Simulation summary

r2SCAN meta-GGA gives LiAg2InCl6 (R3) a directional harmonic mean hole mass ⟨1/mh*⟩⁻¹ of 2.924 m0.